## NiCr2Se4 in C2/m
DFT-r2SCAN results
constant-volume heat capacity at 50 K: 43.4 J/(mol K)
constant-volume heat capacity at 100 K: 107.8 J/(mol K)
constant-volume heat capacity at 200 K: 151.9 J/(mol K)
constant-volume heat capacity at 298 K: 163.8 J/(mol K)
constant-volume heat capacity at 600 K: 171.5 J/(mol K)
constant-volume heat capacity at 1000 K: 173.6 J/(mol K)